With r2SCAN + spin-orbit coupling, we obtain for holes in C6H3Li2N3O7 (space group P21) (remark: The holes are so heavy that they may hop rather than move in bands, which the calculation assumes) a largest ratio of power factor to scattering time at 300 K of 6.9 ×10¹⁰ W/(m K² s), a largest ratio of power factor to scattering time at 600 K of 7.1 ×10¹⁰ W/(m K² s) and a largest ratio of power factor to scattering time at 900 K of 6.1 ×10¹⁰ W/(m K² s). With HSE06 + spin-orbit coupling, we obtain for electron carriers in Ca8SrSb6 (space group R-3) a largest ratio of power factor to scattering time at 300 K of 12 ×10¹⁰ W/(m K² s), a largest ratio of power factor to scattering time at 600 K of 27 ×10¹⁰ W/(m K² s) and a largest ratio of power factor to scattering time at 900 K of 38 ×10¹⁰ W/(m K² s). With r2SCAN + spin-orbit coupling, we obtain for electron carriers in Al3BN4 (space group Cm) a largest ratio of power factor to scattering time at 300 K with a thermopower of at least 100 μV/K in magnitude of 3.5 ×10¹⁰ W/(m K² s) and a largest ratio of power factor to scattering time at 600 K with a thermopower of at least 100 μV/K in magnitude of 23 ×10¹⁰ W/(m K² s). With HSE06 + spin-orbit coupling, we obtain for holes in tetragonal PbTiO3 (space group P4mm) a largest ratio of power factor to scattering time at 300 K of 6.7 ×10¹⁰ W/(m K² s), a largest ratio of power factor to scattering time at 600 K of 18 ×10¹⁰ W/(m K² s) and a largest ratio of power factor to scattering time at 900 K of 33 ×10¹⁰ W/(m K² s). With HSE06 + spin-orbit coupling, we obtain for holes in Sn3GeTe4 (space group R3m) a largest ratio of power factor to scattering time at 300 K with a thermopower of at least 100 μV/K in magnitude of 2.4 ×10¹⁰ W/(m K² s). With HSE06 + spin-orbit coupling, we obtain for holes in Sr6CaZr(BO3)6 (space group R-3) (remark: The holes are so heavy that they may hop rather than move in bands, which the calculation assumes) a largest ratio of power factor to scattering time at 300 K of 7.8 ×10¹⁰ W/(m K² s), a largest ratio of power factor to scattering time at 600 K of 8.0 ×10¹⁰ W/(m K² s) and a largest ratio of power factor to scattering time at 900 K of 7.9 ×10¹⁰ W/(m K² s). Calculations on valence-band holes in orthorhombic bismuth tantalate with r2SCAN + spin-orbit coupling yield a largest ratio of power factor to scattering time at 300 K of 12 ×10¹⁰ W/(m K² s), a largest ratio of power factor to scattering time at 600 K of 25 ×10¹⁰ W/(m K² s) and a largest ratio of power factor to scattering time at 900 K of 33 ×10¹⁰ W/(m K² s). With HSE06 + spin-orbit coupling, we obtain for valence-band holes in tellurium dioxide (space group Pmc21) a largest ratio of power factor to scattering time at 300 K of 11 ×10¹⁰ W/(m K² s), a largest ratio of power factor to scattering time at 600 K of 25 ×10¹⁰ W/(m K² s) and a largest ratio of power factor to scattering time at 900 K of 37 ×10¹⁰ W/(m K² s). Calculations on electron carriers in Au3CsS2 (space group P-3m1) with r2SCAN + spin-orbit coupling yield a largest ratio of power factor to scattering time at 300 K with a thermopower of at least 100 μV/K in magnitude of 11 ×10¹⁰ W/(m K² s). Calculations on electron carriers in zinc-blende gallium antimonide with HSE06 + spin-orbit coupling yield a largest ratio of power factor to scattering time at 600 K with a thermopower of at least 100 μV/K in magnitude of 40 ×10¹⁰ W/(m K² s) and a largest ratio of power factor to scattering time at 900 K with a thermopower of at least 100 μV/K in magnitude of 99 ×10¹⁰ W/(m K² s). Calculations on electron carriers in AuZnF5 (space group P-1) with HSE06 + spin-orbit coupling yield a largest ratio of power factor to scattering time at 300 K of 11 ×10¹⁰ W/(m K² s), a largest ratio of power factor to scattering time at 600 K of 21 ×10¹⁰ W/(m K² s) and a largest ratio of power factor to scattering time at 900 K of 22 ×10¹⁰ W/(m K² s). With HSE06 + spin-orbit coupling, we obtain for electron carriers in Mg2BaLi2Ge2 (space group R-3m) a largest ratio of power factor to scattering time at 600 K with a thermopower of at least 100 μV/K in magnitude of 24 ×10¹⁰ W/(m K² s) and a largest ratio of power factor to scattering time at 900 K with a thermopower of at least 100 μV/K in magnitude of 41 ×10¹⁰ W/(m K² s). Calculations on electron carriers in MoNa3O3N (space group Pmn21) with HSE06 + spin-orbit coupling yield a largest ratio of power factor to scattering time at 300 K with a thermopower of at least 100 μV/K in magnitude of 6.5 ×10¹⁰ W/(m K² s). With r2SCAN + spin-orbit coupling, we obtain for valence-band holes in Nb2SrBa3O9 (space group P63/mmc) a largest ratio of power factor to scattering time at 300 K of 6.3 ×10¹⁰ W/(m K² s), a largest ratio of power factor to scattering time at 600 K of 12 ×10¹⁰ W/(m K² s) and a largest ratio of power factor to scattering time at 900 K of 17 ×10¹⁰ W/(m K² s). With r2SCAN + spin-orbit coupling, we obtain for electron carriers in stannic oxide (space group Pbcn) a largest ratio of power factor to scattering time at 300 K of 1.9 ×10¹⁰ W/(m K² s), a largest ratio of power factor to scattering time at 600 K of 5.4 ×10¹⁰ W/(m K² s) and a largest ratio of power factor to scattering time at 900 K of 9.8 ×10¹⁰ W/(m K² s). With HSE06 + spin-orbit coupling, we obtain for valence-band holes in PtPdS2 (space group Pmmm) a largest ratio of power factor to scattering time at 300 K with a thermopower of at least 100 μV/K in magnitude of 19 ×10¹⁰ W/(m K² s).